First-principles data

AlCu4LiO8 in F-43m | r2SCAN+U | unit cell volume 539.8 Å³ | number of formula units Z 4 | volume per atom 9.640 Å³